Cs3RbMg2Cl8 [P-3m1] was studied in r2SCAN+rVV10, where its convex hull distance ΔE_hull equals 77 meV/atom, its cohesive energy equals 3.50 eV atom⁻¹ and its mass density equals 2.79 g/cc. Within r2SCAN+rVV10, TlTe2S4 [C2] is found to have a convex hull distance ΔE_hull of 70 meV/atom, a cohesive energy of 2.86 eV atom⁻¹, a mass density of 4.81 g/cc and a formation energy E_f calculated with spin–orbit coupling (SOC) of -0.023 eV atom⁻¹. MgCdS2 [I-42d] was studied in DFT (r2SCAN), where its convex hull distance ΔE_hull equals 16 meV/atom, its cohesive energy equals 3.40 eV atom⁻¹ and its mass density equals 3.48 g/cc. Li2In2Te3Se [C2, no. 5] was studied in r2SCAN+rVV10, where its convex hull distance ΔE_hull equals 5 meV/atom, its cohesive energy equals 3.16 eV atom⁻¹, its mass density equals 4.75 g/cc and its formation energy E_f calculated with spin–orbit coupling (SOC) equals -0.808 eV atom⁻¹. Cs3Rb(O2)4 [I-42m] was studied in r2SCAN+rVV10, where its convex hull distance ΔE_hull equals 58 meV/atom, its cohesive energy equals 3.12 eV atom⁻¹ and its mass density equals 3.66 g/cc. Within DFT (r2SCAN), Ba2CaF8 [Cm, no. 8] is found to have a convex hull distance ΔE_hull of 51 meV/atom, a cohesive energy of 4.60 eV atom⁻¹ and a mass density of 4.60 g/cc. RbK2Cu3P2 [R-3m, no. 166] was studied in DFT (r2SCAN), where its convex hull distance ΔE_hull equals 0.0 meV/atom, its cohesive energy equals 3.03 eV atom⁻¹ and its mass density equals 3.65 g/cc. Rb2BaNp2O7 [I4/mmm] was studied in DFT (r2SCAN), where its convex hull distance ΔE_hull equals 9 meV/atom, its cohesive energy equals 5.68 eV atom⁻¹, its mass density equals 6.86 g/cc and its formation energy E_f calculated with spin–orbit coupling (SOC) equals -3.025 eV atom⁻¹. Cu2Mo(NH3)4(CN)8 [Fdd2, no. 43] was studied in r2SCAN+rVV10, where its convex hull distance ΔE_hull equals 269 meV/atom, its cohesive energy equals 4.59 eV atom⁻¹ and its mass density equals 2.02 g/cc. Cu2ZnSiTeS3 [Cm, no. 8] was studied in DFT (r2SCAN), where its convex hull distance ΔE_hull equals 50 meV/atom, its cohesive energy equals 3.65 eV atom⁻¹, its mass density equals 4.65 g/cc and its formation energy E_f calculated with spin–orbit coupling (SOC) equals -0.518 eV atom⁻¹. Within r2SCAN+U, CeCr(AsO4)2 [P-3, no. 147] is found to have a convex hull distance ΔE_hull of 75 meV/atom and a mass density of 5.10 g/cc. Within DFT (r2SCAN), Ba3ZnSb2O9 [P63/mmc] is found to have a convex hull distance ΔE_hull of 0.0 meV/atom, a cohesive energy of 4.87 eV atom⁻¹, a mass density of 6.65 g/cc and a formation energy E_f calculated with spin–orbit coupling (SOC) of -2.317 eV atom⁻¹. Within r2SCAN+rVV10, SbAsTe3 [Pnma, no. 62] is found to have a convex hull distance ΔE_hull of 11 meV/atom, a cohesive energy of 2.73 eV atom⁻¹, a mass density of 6.08 g/cc and a formation energy E_f calculated with spin–orbit coupling (SOC) of -0.052 eV atom⁻¹. K2LiMnCl5 [Cmc2_1, no. 36] was studied in r2SCAN+U+rVV10, where its convex hull distance ΔE_hull equals 45 meV/atom and its mass density equals 2.39 g/cc. Ba3NdInS6 [R-3c, no. 167] was studied in r2SCAN+rVV10 (remark: 4f levels left out), where its convex hull distance ΔE_hull equals 0.0 meV/atom and its mass density equals 4.82 g/cc. Within r2SCAN+U, Fe4(PO4)3 [C2/c, no. 15] is found to have a convex hull distance ΔE_hull of 19 meV/atom and a mass density of 3.74 g/cc.